formula  space group  functional  remark  bulk modulus divided by modulus of rigidity  longitudinal wave velocity [km/s]  S-wave velocity V_S [km/s]  Debye sound velocity v_D [km/s]  Θ_D [K]  κ_min [W/m·K]
YbPdF4  I4/mcm  r²SCAN  -  2.89  4.61  2.24  2.52  314  0.89
Y4(Te4O10)(SO4)4  P-1  r²SCAN  -  1.12  3.64  2.32  2.55  307  0.75
Fe2 Pt1 Zr5  I4/mcm  r²SCAN  metallic, and in good metals electrons carry most of the heat  7.81  4.09  1.35  1.54  171  0.53
Si4 Ti3 U2  P21/c  r²SCAN  metallic, and in good metals electrons carry most of the heat  1.34  5.15  3.15  3.47  397  0.94